Simulation summary

Ag2AuNbO4 (P-6m2) was studied in MACE-MPA-0 (machine-learned potential), where its volume of the conventional unit cell equals 118.2 Å³, its number of formula units Z equals 1 and its volume per atom equals 14.77 Å³.
Within DFT (PBEsol), Ag2Cu3 (R-3m) is found to have a volume of the conventional unit cell (hexagonal axes) of 204.9 Å³ and a number of formula units Z of 3.
Ir2Al8Ge (C2/m) was studied in DFT (PBEsol), where its volume of the conventional unit cell equals 341.3 Å³, its number of formula units Z equals 2 and its volume per atom equals 15.51 Å³.
Within PET-OMat-S (machine-learned potential), BiSbV2O8 (P2) is found to have a volume of the conventional unit cell (Z = 1) of 212.1 Å³.
WSSe (P3m1) was studied in GFN1-xTB (tight binding) (remark: doubtful: it relaxed to a cell whose proportions differ from the given one's by over 8%), where its volume of the conventional unit cell (12 atoms) equals 214.3 Å³ and its volume per atom equals 17.86 Å³.
NiMoAs2 (P6_3/mmc) was studied in optPBE-vdW, where its volume of the conventional unit cell equals 126.3 Å³ and its number of formula units Z equals 2.
PtPdSi2 (P2_1/m) was studied in DFT (PBE), where its volume of the conventional unit cell (Z = 2) equals 121.8 Å³.
olivine-type calcium thiosilicate was studied in r²SCAN+rVV10, where its volume of the conventional unit cell (Z = 4) equals 681.8 Å³.
SrNb3O6 (R3m) was studied in DFT (PBE), where its volume of the conventional unit cell (hexagonal axes) equals 366.2 Å³, its number of atoms in the cell equals 30 and its volume per atom equals 12.21 Å³.
Within DFT (r2SCAN), V5Cr4Ru (P4/mmm) is found to have a volume of the conventional unit cell (Z = 1) of 128.0 Å³.
ZrTa2B4As2 (Immm) was studied in DFT (r2SCAN), where its volume of the conventional unit cell (Z = 2) equals 240.3 Å³ and its volume per atom equals 13.35 Å³.
Mg2Cd2Hg4TeSe7 (I4mm) was studied in PET-OMat-S (machine-learned potential), where its volume of the conventional unit cell equals 778.4 Å³ and its number of formula units Z equals 2.